r²SCAN gives U$_{2}$RuGa$_{8}$ (space group P4/mmm) a density of states at the Fermi level with spin-orbit coupling of 0.38 per eV per atom. r²SCAN predicts that Ti$_{6}$Rh$_{5}$Ge (space group Immm) has a ρλ along the worst axis of 23.3 ×10⁻¹⁶ Ω m². PET-OMAD-S (machine-learned potential) predicts that ZrPdAg (space group I4mm) has a G$_{H}$ of 45.52 GPa, a Young's modulus E in the Hill approximation of 123.0 GPa, an elastic constant C$_{11}$ of 165.6 GPa, an elastic constant C$_{12}$ of 143.6 GPa, an elastic constant C$_{13}$ of 96.04 GPa and an elastic constant C$_{33}$ of 232.8 GPa. PET-MAD-S 1.6 (machine-learned potential) gives ScRu$_{2}$GeP (space group I4mm) a mean atomic volume of 16 Å3/atom. r²SCAN gives $\mathrm{Ca_{Y}}$ in 3R-YCuO$_{2}$ (1 out of 7) a total magnetization of the cell of 1 μ_B and a highest spin moment of any atom of 0.131 μ_B. r2SCAN with HSE06 band edges predicts that Nb$_{2}$AlC on top of Si(110) (remark: this method failed its lab check) has a φ$_{Bn}$ of 0.30 eV and a φ$_{Bp}$ of 0.82 eV. r²SCAN predicts that Ca2Pd5P2 (space group P4/mmm) has a Pd 4d orbital occupancy per atom of 9.4, a barycentre of the filled part of the Pd 4d band referenced to the Fermi energy of -3.08 eV, a P 3p orbital occupancy per atom of 3.8 and a barycentre of the filled part of the P 3p band referenced to the Fermi energy of -4.61 eV. r²SCAN gives Pd$_{3}$P (space group Pnma) a formation energy of -0.5 eV/atom. r2SCAN+rVV10 gives CsRbHfCl$_{6}$ (space group P$\bar{3}$1c) a hole effective mass in the ab plane of 10 m_e and a hole effective mass along the c axis of 2.8 m_e. Boltzmann equation in r2SCAN predicts that PbSc$_{2}$Te$_{4}$ (space group Pnma) (temperature: 300) has a directionally averaged lattice contribution to the thermal conductivity at 300 K (DFT, r2SCAN) of 0.48 W/mK, a smallest eigenvalue of the κ$_{L}$ tensor at 300 K (r2SCAN-BTE) of 0.35 W/mK, a κ$_{L}$ anisotropy (max/min) at 300 K from the r²SCAN phonon BTE of 2.09, a r2SCAN BTE mode-averaged phonon linewidth normalized by frequency at 300 K of 5.59 % and a coherence fraction κ$_{C}$/(κ$_{P}$ + κ$_{C}$) at 300 K from r2SCAN BTE calculations of 36.53 %. HSE06+SOC predicts that conduction electrons in orthorhombic La$_{2}$TiO$_{5}$ has a thermoelectric power (TEP) at 300 K with doping of 1e+18 per cubic centimetre of -655 uV/K, a thermoelectric power (TEP) at 300 K with doping of 1e+19 per cubic centimetre of -456 uV/K and a thermoelectric power (TEP) at 300 K with doping of 1e+20 per cubic centimetre of -260 uV/K. r²SCAN gives MgNb$_{2}$Ir$_{2}$ (space group P4/mbm) a volume-normalised absorption cross-section of a small spherical particle in water over 400–700 nm of 11 μm²/μm³ and a volume-normalised absorption cross-section of a small spherical particle in water over 700–1350 nm of 4.0 μm²/μm³. HSE gives Ho$_{3}$Sc$_{2}$Ga$_{3}$O$_{12}$ garnet (remark: 4f levels left out) a calculated min. direct gap of 5.52 eV and a calculated band-gap energy (incl. SOC) of 5.49 eV. r²SCAN gives Sc2Rh5InSi2 (space group P4/mbm) a reflectivity for light of wavelength 450 nm of 44 %, a reflectivity for light of wavelength 550 nm of 52 %, a reflectivity for light of wavelength 633 nm of 55 % and a reflectivity for light of wavelength 650 nm of 56 %. r2SCAN+SOC gives HfCo$_{4}$Rh (space group F$\bar{4}$3m) a spin contribution to the magnetization of 1.09 T. r²SCAN predicts that Be$_{3}$AsN (space group Pm$\bar{3}$m) has a net magnetic moment μ of 0.0 μB per atom.